r2SCAN+rVV10 run on Mn3Sn intermetallic in No. 225 (remark: not the ground state; doubtful) finished: volume of the conventional unit cell = 256.4 Å³, number of formula units Z = 4